Compound, Symmetry, Theory, Remark, Result
Sr3As14, P21/c, r2SCAN+rVV10, -, unit cell volume (Z = 2) 885.4 Å³; volume per atom 26.04 Å³
LaLuAl2O6, "R32, rhombohedral", r²SCAN, -, unit cell volume (hexagonal axes) 313.2 Å³; number of atoms in the cell 30
Ti2SiGe, "C2/m, monoclinic", MACE-MPA-0 (machine-learned potential), doubtful, unit cell volume 122.8 Å³; number of formula units Z 2; volume per atom 15.36 Å³
Ba3HfSnSe4S3, "P6_3, hexagonal", r2SCAN+rVV10, -, unit cell volume (Z = 2) 740.6 Å³; volume per atom 30.86 Å³